Simulation summary

- Mg2ZrNi4Ge (P4/mmm): MACE-MPA-0 (machine-learned potential) unit cell volume (8 atoms) 114.0 Å³, volume per atom 14.25 Å³
- Sc3Ni (Immm): r²SCAN+rVV10 unit cell volume (8 atoms) 158.5 Å³
- chalcopyrite ZnGeP2: r²SCAN+D4 unit cell volume (Z = 4) 314.9 Å³
- NaSbF6 (Fm-3m): PET-OMAD-S+D3(BJ) (machine-learned potential) unit cell volume 583.7 Å³, number of atoms in the cell 32, volume per atom 18.24 Å³
- orthorhombic Cd2HgSTe2 (No. 44): HISS unit cell volume (Z = 2) 375.7 Å³, volume per atom 31.31 Å³
- monoclinic Bi16Te23 (No. 12): r²SCAN+rVV10 unit cell volume 3402 Å³, number of formula units Z 2
- tetragonal TiIr2Au (No. 123): PET-OMAD-S (machine-learned potential) unit cell volume 58.72 Å³, number of atoms in the cell 4
- rhombohedral AgCu8 (No. 148): DFT (r2SCAN) unit cell volume (hexagonal axes) 327.5 Å³, number of formula units Z 3, volume per atom 12.13 Å³
- tetragonal Gd2GeMoO8 (No. 82): DFT (r2SCAN) unit cell volume 296.2 Å³, number of formula units Z 2
- rhombohedral PbSc2TiO6 (No. 155): rVV10 unit cell volume (hexagonal axes) 391.9 Å³, number of atoms in the cell 30, volume per atom 13.06 Å³
- monoclinic NaNbTe2 (No. 11): r²SCAN+rVV10 unit cell volume (Z = 2) 201.0 Å³, volume per atom 25.12 Å³
- hexagonal V3OsBe3 (No. 183): DFT (r2SCAN) unit cell volume (7 atoms) 78.96 Å³, volume per atom 11.28 Å³
- triclinic V6O7F5 (No. 1): r²SCAN+U unit cell volume (18 atoms) 192.8 Å³, volume per atom 10.71 Å³
- rhombohedral ordered Ba0.5Ca0.5S (No. 166): r²SCAN+rVV10 unit cell volume (hexagonal axes) 329.8 Å³, number of atoms in the cell 12
- monoclinic HfMoNi2Si8 (No. 10): DFT-PBE unit cell volume (12 atoms) 181.5 Å³
- B1 AlN: PBE+D3 unit cell volume (8 atoms) 66.30 Å³, volume per atom 8.287 Å³
- orthorhombic CsSrCuF6 (No. 74): DFT (r2SCAN) unit cell volume (36 atoms) 616.7 Å³
- InAlBSb3 (Cm): DFT-PBEsol unit cell volume (Z = 2) 318.4 Å³
- D8₈ Mn5Si3: MS2 unit cell volume 187.7 Å³, number of atoms in the cell 16
- rhombohedral In3VO7 (No. 160): PET-MAD-S 1.6 (machine-learned potential) unit cell volume (hexagonal axes) 486.8 Å³, number of atoms in the cell 33
- tetragonal Mn2Pd7I (No. 139): DFT (r2SCAN) unit cell volume 690.0 Å³, number of formula units Z 4, volume per atom 17.25 Å³
- rhombohedral Cd2Zn3S3Se2 (No. 160): MACE-MPA-0+D3(BJ) (machine-learned potential) unit cell volume (hexagonal axes) 689.2 Å³, number of atoms in the cell 30, volume per atom 22.97 Å³
- triclinic LiBe(SO4)F (No. 2): hybrid DFT (HSE06) unit cell volume 178.7 Å³, number of formula units Z 2
- trigonal Mg2BeCd3Se6 (No. 156): hybrid DFT (HSE06) unit cell volume (12 atoms) 313.3 Å³
- B2 TiOs (Pm-3m): DFT (LDA) unit cell volume 28.22 Å³, number of formula units Z 1
- Ga3AlAs4 (P3m1): DFT-PBEsol unit cell volume (8 atoms) 181.9 Å³, volume per atom 22.74 Å³
- Al3InS6 (R3): DFT-PBEsol unit cell volume (hexagonal axes) 545.9 Å³, number of atoms in the cell 30
- orthorhombic ordered Si0.5Ge0.125Sn0.375 (No. 35): DFT (r2SCAN) unit cell volume 408.4 Å³, number of atoms in the cell 16
- LuHf2O5I (P21/c): DFT (r2SCAN) unit cell volume (36 atoms) 554.0 Å³
- monoclinic Tl3Mn2ScTe6 (No. 12): r²SCAN+rVV10 unit cell volume 702.7 Å³, number of formula units Z 2, volume per atom 29.28 Å³
- MoAl4C3 (R3m): DFT (r2SCAN) unit cell volume (hexagonal axes, Z = 3) 294.0 Å³
- W2IrAg (Pmmm): optB88-vdW unit cell volume (4 atoms) 63.15 Å³